When rhombohedral Cs₂KAl₃F₁₂ [R3̄m] is calculated with r²SCAN, the electron band mass is 0.50 mₑ. We ran r²SCAN on tetragonal CeMgPd₅P₂ [P4/mmm] and found that its site-resolved magnetic moment (Ce) is 0.91 μB. When interstitial H in CaWO4 [I41/a] is calculated with derived from HSE06, and from the study of a defect (r²SCAN, against HSE06's band edges), the E_form(H⁺) at the H donor level is 2.34 eV. We ran r²SCAN on the (010) monoclinic Ba₂TiOF₆ surface [Cc] (F termination above BaF) and found that its calculated band gap at the surface is 4.25 eV. When Sr3Pd3Zn8 [Immm] is calculated with r²SCAN, the minimum palladium–zinc bond distance d_min is 2.59 Å, the minimum strontium–palladium bond distance d_min is 3.14 Å and the minimum strontium–zinc bond distance d_min is 3.14 Å. We ran HSE06 on the Vac_N defect in orthorhombic Mg₂VN₃ [Cmc2₁] (site 8b at 0.15 0.18 0.58) (remark: further charges may be stable) and found that its transition level ε(+2/+1) measured from the VBM is 0.98 eV, its transition level ε(+2/+1) measured down from the CBM is 2.08 eV, its transition level ε(+1/0) measured from the VBM is 2.18 eV and its transition level ε(+1/0) measured down from the CBM is 0.88 eV. When Sc5Pd4Cu [P4/mmm] is calculated with r²SCAN, the Sc 3d PDOS at E_F (states/eV/Sc atom) is 0.71, the Pd 4d PDOS at E_F (states/eV/Pd atom) is 0.19 and the Cu 3d PDOS at E_F (states/eV/Cu atom) is 0.12. We ran r²SCAN with spin–orbit coupling on rhombohedral IrF₃ [R3̄c] (remark: The undoped crystal's own electrons and holes change the coefficient by 10 μV/K or more up to 10¹⁸ per cm³ at 900 K, and the second set's often at heavier doping and lower temperature too. Those values hang on the gap, and on giving electrons and holes the same relaxation time. r2SCAN usually makes a gap too narrow. HSE06 gives these bands a gap of 3.11 eV) and found that its intrinsic Seebeck coefficient at 900 K with DOS scattering is -240 μV/K. We ran r²SCAN on triclinic TlAlSi₃O₈ [P1̄] and found that its calculated lowest direct bandgap is 5.24 eV and its calculated band gap in the presence of spin-orbit coupling is 4.87 eV. When orthorhombic BaAuInGa₂ [Imm2] is calculated with r²SCAN, the stiffness coefficient c44 is 32.7 GPa, the stiffness coefficient c55 is 38.1 GPa and the stiffness coefficient c66 is 28.0 GPa. When BaCdP2O7 [P-1] is calculated with r²SCAN (remark: without LO-TO splitting), the top zone-centre optical mode is 1161 cm-1. We ran r²SCAN on TlEu(CO3)2 [C2/c] and found that its spontaneous magnetization is 0.50 T. When monoclinic Bi₅Ru₂O₁₂ [C2/m] is calculated with r²SCAN+rVV10, the net spin moment is 0.00 μB per atom. When orthorhombic BiInS₂ [Cmcm] is calculated with r²SCAN, the shear modulus is 14 GPa and the Young's modulus E is 36 GPa. When rhombohedral CdFe₄V₂O₁₂ [R3m] is calculated with HSE06, the largest local moment is 3.85 μB, the spontaneous magnetization is 0.00 T and the E(lowest non-FM order) − E(FM) is -206 meV per magnetic atom. When tetragonal DyCuSb₂ [P4/nmm] is calculated with r²SCAN, the C_abs/V of a small sphere in water (400–700 nm) is 13 μm²/μm³ and the C_abs/V of a small sphere in water (700–1350 nm) is 6.0 μm²/μm³. When monoclinic SnFBr [C2/m] (at 2 GPa) is calculated with r²SCAN+rVV10 (remark: without LO-TO splitting), the top zone-centre optical mode is 303 cm-1. When orthorhombic RbKMnO₄ [Pnma] is calculated with r²SCAN+U, the m_h* along b is 3.0 mₑ, the hole effective mass along the c axis is 12 mₑ and the effective hole mass parallel to a is 15 mₑ. We ran r²SCAN on F on O's site next to interstitial O in β-Ga2O3 [C2/m] (remark: the host may rearrange around F_O–O_i(+1)) and found that its binding energy E_b (energy released on pairing) for (F_O-Oᵢ)• from F_O• + Oᵢ× is 0.20 eV. When the Cl_O defect in non-crystalline HfSiO₄ (mean over sites, Fermi level at the valence band's top, against Cl2 molecules and O2 molecules) is calculated with HSE06 (remark: this method failed its lab check; a learned potential made the glass; the carrier often lies away from the defect), the defect formation energy (q = -1) is 8.23 eV. We ran r²SCAN+U on monoclinic K₂Fe(HPO₄)(H₂PO₄)F₂ [P2₁] and found that its density of states effective mass for electrons is 19 mₑ, its effective density of states for electrons at T = 300 K is 2.1e+21 cm^-3, its energy separation to the next conduction band of the same spin is 0.00 eV, its energy offset to the CBM of the other spin channel is 3.01 eV, its hole effective mass m_h* is 6.0 mₑ and its density of states effective mass of holes is 3.3 mₑ. When rhombohedral CaLaPt₁₀Sb₂ [R3̄] is calculated with r²SCAN, the CIELAB lightness L* is 80, the redness (a*) is 1, the CIELAB b* is -1 and the metric chroma C*_ab is 1. We ran r²SCAN with spin–orbit coupling on orthorhombic Sr₂NiRh [Amm2] and found that its orbital magnetic moment of nickel with spins along the a axis is 0.032 μB and its m_orb(Ni) for M ∥ b is 0.030 μB. We ran r²SCAN on orthorhombic Li₂Ca₃N₆ [Pmma] and found that its heat of formation is -0.56 eV atom⁻¹.